* LaCaTeSe (space group P4mm), (4+4) SL: r2SCAN density of states within about 0.4 eV of the Fermi level 0.408 states/eV per atom
* AmPa2O6 (space group P-3m1): r2SCAN nearest neighbours (Pa–O) 2.14 Å, nearest neighbours (Am–O) 2.45 Å
* IrCuMo4WTa (space group Pmm2): r2SCAN density 13.59 g/cm³, mean distance to the nearest neighbour 2.541 Å, lattice constant a 4.931 Å, lattice constant b 4.951 Å, lattice constant c 5.026 Å, mean distance from the Cu site to its 12 nearest neighbours 2.775 Å
* DySBr (space group Pmmn): r2SCAN+rVV10 rms displacement at 298 K (Br, a) 0.117 Å, rms displacement at 298 K (Br, b) 0.189 Å, rms displacement at 298 K (Br, c) 0.124 Å